Calculations on Pb$_2$TiSnO$_6$ (space group P4/mmm, #123) with r²SCAN yield a cell volume V of 128.8 Å³ and a number of atoms in the cell of 10.